First-principles data

Calculations on Li6Mg5In4Cl20 (#12) with r²SCAN+rVV10 yield a net magnetic moment μ of 0.00 μ_B/atom.
With r²SCAN+rVV10, we obtain for RaSrBi (#139) a net magnetic moment μ of 0.00 μ_B/atom.
With r2SCAN, we obtain for LiMgPdSi (#216) a net magnetic moment μ of 0.00 μ_B/atom.
With r²SCAN+rVV10, we obtain for AgI2Cl (#8) a net magnetic moment μ of 0.00 μ_B/atom.
With r²SCAN+rVV10, we obtain for CaCu4P2 (P42/mnm) a net magnetic moment μ of 0.00 μ_B/atom.
Calculations on Zr2TiS6 (#162) with r²SCAN+rVV10 yield a net magnetic moment μ of 0.00 μ_B/atom.
Calculations on CoSn2Ge (#64) with r2SCAN yield a net magnetic moment μ of 0.00 μ_B/atom.
With PBE, we obtain for Li3B2H (#63) a net magnetic moment μ of 0.00 μ_B/atom.
With PBE, we obtain for Cu2Sb-type Fe2As a net magnetic moment μ of 1.12 μ_B/atom.
With r2SCAN, we obtain for Sr3(BO3)P (#194) a net magnetic moment μ of 0.00 μ_B/atom.
With r2SCAN, we obtain for Yb3Si5 (#189) a net magnetic moment μ of 0.00 μ_B/atom.
With PBEsol, we obtain for BaLaAu2Sb2 (#187) a net magnetic moment μ of 0.00 μ_B/atom.
Calculations on AsTeIO7 (#7) with r²SCAN+D4 yield a net magnetic moment μ of 0.00 μ_B/atom.
With r2SCAN, we obtain for ThMnNi4 (P63mc) a net magnetic moment μ of 0.88 μ_B/atom.
With rev-vdW-DF2, we obtain for SnI2·3H2O (C2) a net magnetic moment μ of 0.00 μ_B/atom.
Calculations on Li5Pt3Sb3 (#160) with r2SCAN yield a net magnetic moment μ of 0.00 μ_B/atom.
Calculations on VCoP2 (P-3m1) with r2SCAN yield a net magnetic moment μ of 0.00 μ_B/atom.
With PBEsol, we obtain for NiBe2 (#139) a net magnetic moment μ of 0.00 μ_B/atom.
Calculations on Zn2In(BO3)I2 (#146) with r2SCAN yield a net magnetic moment μ of 0.00 μ_B/atom.
Calculations on InTiNbO6 (#77) with r2SCAN yield a net magnetic moment μ of 0.00 μ_B/atom.
With r2SCAN, we obtain for K2AgRhF6 (#146) a net magnetic moment μ of 0.00 μ_B/atom.
Calculations on YAcF6 (#174) with r2SCAN yield a net magnetic moment μ of 0.00 μ_B/atom.
Calculations on YP5O14 (C2/c) with r2SCAN yield a net magnetic moment μ of 0.00 μ_B/atom.
With PBE, we obtain for YSc3Al8 (#115) a net magnetic moment μ of 0.00 μ_B/atom.